Simulation summary

Q: What does PET-OMat-S (machine-learned potential) give for AlNTa (space group P4/nmm)?
A: The unit cell volume (Z = 2) is 80.44 Å³.

Q: What does DFT-PBEsol give for Ni₆PdPt (space group Pmm2)?
A: The unit cell volume (Z = 1) is 92.85 Å³.

Q: What does HISS give for HfPd₉Si₂ (space group P4/mmm)?
A: The unit cell volume is 175.4 Å³ and the number of atoms in the cell is 12.

Task: estimate the PET-MAD-S 1.6 (machine-learned potential) result for AgAu₂CuSn₂ (space group Immm).
Answer: unit cell volume (Z = 2) 231.5 Å³

Task: estimate the PET-OMat-S (machine-learned potential) result for Al₃Co₄Ti (space group Im3̄m).
Answer: unit cell volume (16 atoms) 191.9 Å³ and volume per atom 11.99 Å³

Q: What does DFT-PBE give for HfSiO₄ (hafnium(IV) silicate) (space group P3̄m1)?
A: The unit cell volume (Z = 2) is 271.9 Å³.

Task: estimate the r2SCAN+D3(BJ)-ATM result for CuAlGaO4 (space group Imma) (remark: doubtful: the cells may differ in a second way, such as a distortion that only some of them made, so their differences needn't come from the stated change).
Answer: unit cell volume (28 atoms) 272.0 Å³

Task: estimate the DFT-r2SCAN result for Mg₂Se₃TeZn₂ (space group R3m).
Answer: unit cell volume (hexagonal axes) 623.3 Å³ and number of formula units Z 3

Task: estimate the DFT (LDA) result for Si2N2O (space group Cmc21).
Answer: unit cell volume (Z = 4) 235.1 Å³ and volume per atom 11.75 Å³

Task: estimate the DFT-HSE06 result for C₆MoTa₃Ti₄ (space group P1).
Answer: unit cell volume (14 atoms) 164.5 Å³ and volume per atom 11.75 Å³

Q: What does r2SCAN+rVV10 give for Cd₂Cs₆O₅ (space group Cm)?
A: The unit cell volume (Z = 2) is 698.4 Å³.

Q: What does vdW-DF-cx give for BaSn₅ (space group P6/mmm)?
A: The unit cell volume (Z = 1) is 175.1 Å³ and the volume per atom is 29.18 Å³.